Ca₃Cu₂Zn₃ [Cmcm, No. 63] by r²SCAN -> hyperbolic window width 0.00 eV, mean ε2 over 800–2500 nm (interband only, no Drude term) 44
CuInSn [C2/m, No. 12] by r²SCAN -> hyperbolic window width 0.00 eV, mean ε2 over 800–2500 nm (interband only, no Drude term) 81
Sc₄TiPt₅ [P4/mmm, No. 123] by r²SCAN -> hyperbolic window width 0.00 eV, mean ε2 over 800–2500 nm (interband only, no Drude term) 29
Ag3Zn12Al [P4/mmm] by r²SCAN -> hyperbolic window width 0.00 eV, mean ε2 over 800–2500 nm (interband only, no Drude term) 63
Y₄Ru₃Cu [P4/mmm, No. 123] by r²SCAN -> hyperbolic window width 0.00 eV, mean ε2 over 800–2500 nm (interband only, no Drude term) 36
Ca₂Pd₃Al₅ [Ibam, No. 72] by r²SCAN -> hyperbolic window width 0.00 eV, mean ε2 over 800–2500 nm (interband only, no Drude term) 42
MgAgGa [P6̄2m, No. 189] by r²SCAN -> hyperbolic window width 0.00 eV, mean ε2 over 800–2500 nm (interband only, no Drude term) 58
Y3Ni8Zn [R3m] by r²SCAN -> hyperbolic window width 0.00 eV, mean ε2 over 800–2500 nm (interband only, no Drude term) 50
Ba₂PdPt₄Ga₃ [P4̄m2, No. 115] by r²SCAN -> hyperbolic window width 0.00 eV, mean ε2 over 800–2500 nm (interband only, no Drude term) 37
PdPtBi₄ [P4/mmm, No. 123] by r2SCAN+rVV10 -> hyperbolic window width 0.00 eV, mean ε2 over 800–2500 nm (interband only, no Drude term) 47
Sr2Bi4Sb [Fmmm] by r2SCAN+rVV10 -> hyperbolic window width 0.00 eV, mean ε2 over 800–2500 nm (interband only, no Drude term) 42
Sr₃AgGa [Cmcm, No. 63] by r2SCAN+rVV10 -> hyperbolic window width 0.00 eV, mean ε2 over 800–2500 nm (interband only, no Drude term) 27
CaNiPd2Ga4 [R-3m] by r²SCAN -> hyperbolic window width 0.00 eV, mean ε2 over 800–2500 nm (interband only, no Drude term) 30
Ca2MgSnN [P4/mmm] by r²SCAN -> hyperbolic window width 0.54 eV, mean ε2 over 800–2500 nm (interband only, no Drude term) 7.2
La2RhGa10 [I4/mmm] by r²SCAN -> hyperbolic window width 0.00 eV, mean ε2 over 800–2500 nm (interband only, no Drude term) 46
TaNb₆Rh₂ [C2/m, No. 12] by r²SCAN -> hyperbolic window width 0.00 eV, mean ε2 over 800–2500 nm (interband only, no Drude term) 78
Pd₅Sb₂ [C2/m, No. 12] by r²SCAN -> hyperbolic window width 0.00 eV, mean ε2 over 800–2500 nm (interband only, no Drude term) 34
Y₆Pd₂Ag [Immm, No. 71] by r²SCAN -> hyperbolic window width 0.00 eV, mean ε2 over 800–2500 nm (interband only, no Drude term) 39
Nb₄C₂AsP [P6̄m2, No. 187] by r²SCAN -> hyperbolic window width 0.00 eV, mean ε2 over 800–2500 nm (interband only, no Drude term) 34
Sc₂RhAg [P4/mmm, No. 123] by r²SCAN -> hyperbolic window width 0.00 eV, mean ε2 over 800–2500 nm (interband only, no Drude term) 23
Nb5Si2As [I4/mcm] by r²SCAN -> hyperbolic window width 0.00 eV, mean ε2 over 800–2500 nm (interband only, no Drude term) 41
SrSeBr [Cmce, No. 64] by r2SCAN+rVV10 -> hyperbolic window width 2.85 eV, mean ε2 over 800–2500 nm (interband only, no Drude term) 0.72
Mg₆PtSn₂ [Immm, No. 71] by r²SCAN -> hyperbolic window width 0.00 eV, mean ε2 over 800–2500 nm (interband only, no Drude term) 29
La3Au2Zn [P4/mmm] by r²SCAN -> hyperbolic window width 0.00 eV, mean ε2 over 800–2500 nm (interband only, no Drude term) 36
LaPdIn5 [P4/mmm] by r²SCAN -> hyperbolic window width 0.00 eV, mean ε2 over 800–2500 nm (interband only, no Drude term) 34
Ca₂Rh₃PtSn₄ [P4̄m2, No. 115] by r²SCAN -> hyperbolic window width 0.00 eV, mean ε2 over 800–2500 nm (interband only, no Drude term) 41
Sr₂PdAu₃As₄ [P4̄m2, No. 115] by r²SCAN -> hyperbolic window width 0.00 eV, mean ε2 over 800–2500 nm (interband only, no Drude term) 34
Mg₂RhIn₂ [Ibam, No. 72] by r²SCAN -> hyperbolic window width 0.00 eV, mean ε2 over 800–2500 nm (interband only, no Drude term) 51
Sc₃P [Pnma, No. 62] by r²SCAN -> hyperbolic window width 0.00 eV, mean ε2 over 800–2500 nm (interband only, no Drude term) 32
CaRh₂GaSn [P4/nmm, No. 129] by r²SCAN -> hyperbolic window width 0.00 eV, mean ε2 over 800–2500 nm (interband only, no Drude term) 37
AuSb5 [C2/m] by r2SCAN+rVV10 -> hyperbolic window width 0.00 eV, mean ε2 over 800–2500 nm (interband only, no Drude term) 89
Ni₅Cu [P4/mmm, No. 123] by r²SCAN -> hyperbolic window width 0.00 eV, mean ε2 over 800–2500 nm (interband only, no Drude term) 36